First-principles data

Co3RhSn3Ge3Te6 [R3] by strained cells' levels (r2SCAN, without spin-orbit coupling) -> CBM deformation potential E_def 2.5 eV
Bi₂Te₂Se [R3̄m], temperature: 600, bands: hse06, carriers: electrons, doping: 19 by strained cells' levels (r2SCAN, without spin-orbit coupling) -> CBM deformation potential E_def 5.0 eV
Zn₃As₂Se₆ [I4̄3m], temperature: 900, bands: hse06, carriers: electrons, doping: 19 by strained cells' levels (r2SCAN, without spin-orbit coupling) -> CBM deformation potential E_def 2.3 eV
Sn₃TeSe₂ [P2₁/c], temperature: 600, bands: hse06, carriers: electrons, doping: 19 by strained cells' levels (r2SCAN, without spin-orbit coupling) -> CBM deformation potential E_def 4.3 eV
BiSr₄AsO [I4mm] by strained cells' levels (r2SCAN, without spin-orbit coupling) -> CBM deformation potential E_def 2.8 eV
Ga₂Cu₂Te₃Se [C2] by strained cells' levels (r2SCAN, without spin-orbit coupling) -> CBM deformation potential E_def 6.6 eV